Compound  Symmetry  System  Functional  Result
(110) RhZn surface  Pm3̄m, No. 221  10.5 Å film  PBEsol  vacuum work function 4.96 eV
(101̄1) D019 Mn₃Ga surface  P6₃/mmc, No. 194  outermost layer 2 Mn, subsurface MnGa  r2SCAN  vacuum work function 3.87 eV
K₂LiInBi₂  Ibam, No. 72  at 300 K  r2SCAN+rVV10  cubic anharmonic force as a percentage of the harmonic force at classical thermal displacements 25; percent of heat-carrying phonon scattering due to four-phonon processes 8; Wigner coherence term as a percentage of total κ_L 6
Ba2MgIrO6  Fm-3m  -  HSE06  optical dielectric constant 5.18; optical refractive index 2.28; birefringence δ 0.000; below-gap reflectance 0.152; clamped-ion polarisability 18.3 Å³ per formula unit